crystal	symmetry	theory	result	observed
C4H12N2O8P2Zn2	P-1, triclinic	r2SCAN+rVV10	energy above the ground-state hull 82 meV/atom; cohesive energy 4.42 eV per atom; theoretical density 2.63 g/cm3	-
TiNbNi14	P4/mmm, tetragonal	r2SCAN meta-GGA	energy above the ground-state hull 40 meV/atom; cohesive energy 4.91 eV per atom; theoretical density 8.96 g/cm3	-
AlI4	P-1	r2SCAN+rVV10	energy above the ground-state hull 24 meV/atom; cohesive energy 2.48 eV per atom; theoretical density 4.13 g/cm3; formation energy with SOC -0.550 eV per atom	-
Mn3Cm2Sb3O14	C2/m, monoclinic	r2SCAN+U	energy above the ground-state hull 13 meV/atom; theoretical density 7.62 g/cm3; net magnetic moment 8 μB per formula unit; formation energy with SOC -2.279 eV per atom	-
spinel Li2ZnMn3O8	-	r2SCAN+U	energy above the ground-state hull 0.0 meV/atom; theoretical density 4.55 g/cm3	Li2ZnMn3O8 (ordered spinel): density 4.5 g/cm³ (X-ray density)
Li3Pu2TiS6	C2/m	r2SCAN meta-GGA	energy above the ground-state hull 38 meV/atom; cohesive energy 4.59 eV per atom; theoretical density 5.19 g/cm3	-
NaBaFeH6	F-43m, cubic	r2SCAN meta-GGA	energy above the ground-state hull 31 meV/atom; cohesive energy 2.75 eV per atom; theoretical density 3.30 g/cm3	-
Sr3ZnNb2O9 (strontium zinc niobate)	P-3m1, trigonal	r2SCAN meta-GGA	energy above the ground-state hull 0.0 meV/atom; cohesive energy 6.02 eV per atom; theoretical density 5.63 g/cm3	density 5.667 g/cm³ (1:2 ordered hexagonal perovskite, theoretical density from lattice parameters)
NaLi2YAs2	P-3m1, trigonal	r2SCAN meta-GGA	energy above the ground-state hull 7 meV/atom; cohesive energy 3.44 eV per atom; theoretical density 4.02 g/cm3	-
KZnGaCl4	P2_1/m, monoclinic	r2SCAN+rVV10	energy above the ground-state hull 83 meV/atom; cohesive energy 3.05 eV per atom; theoretical density 2.84 g/cm3	-
Ba6Ti5OS15	C222_1, orthorhombic	r2SCAN meta-GGA	energy above the ground-state hull 0.0 meV/atom; cohesive energy 5.17 eV per atom; theoretical density 4.08 g/cm3	-
Ti2Pd2GaSb	I-42d, tetragonal	r2SCAN meta-GGA	energy above the ground-state hull 8 meV/atom; cohesive energy 4.48 eV per atom; theoretical density 7.46 g/cm3; formation energy with SOC -0.652 eV per atom	-